With PET-OMat-S (machine-learned potential), we obtain for ScFeAl2 in P4/mmm (remark: doubtful: it relaxed to a cell whose proportions differ from the given one's by over 8%) a unit cell volume (Z = 1) of 61.79 Å³ and a volume per atom of 15.45 Å³.